Computed values

Formula; Symmetry; Functional; Result
cubic InPtNb₆; Pm3̄, no. 200; r²SCAN; "energy above hull (E_hull) 35 meV per atom; cohesive energy E_c 6.08 eV atom⁻¹; total DOS at the Fermi energy 1.54 per eV per atom; unenhanced Sommerfeld coefficient γ 28.96 mJ/(mol K²); density 10.04 g cm⁻³; SOC-corrected formation energy -0.253 eV atom⁻¹"
orthorhombic Sn₆RhSc₂; Cmmm, no. 65; r²SCAN; "energy above hull (E_hull) 25 meV per atom; cohesive energy E_c 4.11 eV atom⁻¹; total DOS at the Fermi energy 0.48 per eV per atom; unenhanced Sommerfeld coefficient γ 10.17 mJ/(mol K²); density 7.29 g cm⁻³; SOC-corrected formation energy -0.433 eV atom⁻¹"
hexagonal Ga₃MoTi₅; P6₃/mcm, no. 193; r²SCAN; "energy above hull (E_hull) 52 meV per atom; cohesive energy E_c 4.61 eV atom⁻¹; total DOS at the Fermi energy 0.63 per eV per atom; unenhanced Sommerfeld coefficient γ 13.32 mJ/(mol K²); density 6.38 g cm⁻³"
monoclinic UMnLi₂Te₄; P2/m, no. 10; r2SCAN+rVV10; "energy above hull (E_hull) 48 meV per atom; cohesive energy E_c 3.77 eV atom⁻¹; total DOS at the Fermi energy 0.23 per eV per atom; unenhanced Sommerfeld coefficient γ 4.40 mJ/(mol K²); density 6.29 g cm⁻³; SOC-corrected formation energy -0.922 eV atom⁻¹"
monoclinic gold monosulfide (AuS); C2/c, no. 15; r²SCAN; "energy above hull (E_hull) 77 meV per atom; cohesive energy E_c 3.24 eV atom⁻¹; total DOS at the Fermi energy 0.27 per eV per atom; unenhanced Sommerfeld coefficient γ 1.30 mJ/(mol K²); density 9.37 g cm⁻³; SOC-corrected formation energy -0.052 eV atom⁻¹"
tetragonal Pu₂NaF₆; I4/mmm, no. 139; r2SCAN+U; "energy above hull (E_hull) 37 meV per atom; total DOS at the Fermi energy 0.63 per eV per atom; unenhanced Sommerfeld coefficient γ 13.41 mJ/(mol K²); density 7.48 g cm⁻³; DOS at the Fermi level (SOC included) 0.77 per eV per atom"
orthorhombic Al₂PdCa; Cmcm, no. 63; r²SCAN; "energy above hull (E_hull) 0.0 meV per atom; cohesive energy E_c 4.05 eV atom⁻¹; total DOS at the Fermi energy 0.39 per eV per atom; unenhanced Sommerfeld coefficient γ 3.72 mJ/(mol K²); density 4.17 g cm⁻³"
tetragonal CrCo₃N₄; I4̄2m, no. 121; r²SCAN; "energy above hull (E_hull) 123 meV per atom; cohesive energy E_c 4.70 eV atom⁻¹; total DOS at the Fermi energy 0.29 per eV per atom; unenhanced Sommerfeld coefficient γ 5.36 mJ/(mol K²); density 5.92 g cm⁻³"
YZn; Pnma; r²SCAN; "energy above hull (E_hull) 26 meV per atom; cohesive energy E_c 3.16 eV atom⁻¹; total DOS at the Fermi energy 0.64 per eV per atom; unenhanced Sommerfeld coefficient γ 3.00 mJ/(mol K²); density 5.48 g cm⁻³"
orthorhombic IrNi₆Mo₂; Fmmm, no. 69; r²SCAN; "energy above hull (E_hull) 109 meV per atom; cohesive energy E_c 5.14 eV atom⁻¹; total DOS at the Fermi energy 0.96 per eV per atom; unenhanced Sommerfeld coefficient γ 20.34 mJ/(mol K²); density 11.32 g cm⁻³; SOC-corrected formation energy 0.005 eV atom⁻¹"
monoclinic Cu₂La₂As₃O; P2₁/m, no. 11; r²SCAN; "energy above hull (E_hull) 7 meV per atom; cohesive energy E_c 4.85 eV atom⁻¹; total DOS at the Fermi energy 0.48 per eV per atom; unenhanced Sommerfeld coefficient γ 8.96 mJ/(mol K²); density 6.84 g cm⁻³"
cubic PtNiScY; F4̄3m, no. 216; r²SCAN; "energy above hull (E_hull) 103 meV per atom; cohesive energy E_c 5.43 eV atom⁻¹; total DOS at the Fermi energy 0.61 per eV per atom; unenhanced Sommerfeld coefficient γ 5.80 mJ/(mol K²); density 8.69 g cm⁻³; SOC-corrected formation energy -0.803 eV atom⁻¹"
triclinic La₂CP; P1, no. 1; r²SCAN; "energy above hull (E_hull) 8 meV per atom; cohesive energy E_c 5.76 eV atom⁻¹; total DOS at the Fermi energy 0.36 per eV per atom; unenhanced Sommerfeld coefficient γ 3.44 mJ/(mol K²); density 5.86 g cm⁻³"
monoclinic Au₂Ag₇Pt₂; C2/m, no. 12; r²SCAN; "energy above hull (E_hull) 91 meV per atom; cohesive energy E_c 3.46 eV atom⁻¹; total DOS at the Fermi energy 0.29 per eV per atom; unenhanced Sommerfeld coefficient γ 7.6 mJ/(mol K²); density 13.18 g cm⁻³; SOC-corrected formation energy 0.031 eV atom⁻¹"
orthorhombic TaZrP; Pnma, no. 62; r²SCAN; "energy above hull (E_hull) 0.0 meV per atom; cohesive energy E_c 6.81 eV atom⁻¹; total DOS at the Fermi energy 0.45 per eV per atom; unenhanced Sommerfeld coefficient γ 3.15 mJ/(mol K²); density 9.90 g cm⁻³; SOC-corrected formation energy -1.134 eV atom⁻¹"
tetragonal Sn₂CuRhLi₄; P4̄m2, no. 115; r²SCAN; "energy above hull (E_hull) 18 meV per atom; cohesive energy E_c 3.18 eV atom⁻¹; total DOS at the Fermi energy 0.34 per eV per atom; unenhanced Sommerfeld coefficient γ 6.48 mJ/(mol K²); density 5.85 g cm⁻³; SOC-corrected formation energy -0.410 eV atom⁻¹"